Calculated properties

## Cu3Au7 in P4/mmm, gap: HSE06, wavelength: 193, period: 100, width: 30, height: 150
PBEsol, with independent particles results
film's refractive index n at 193 nm: 1.64
film's extinction coefficient k at 193 nm: 1.45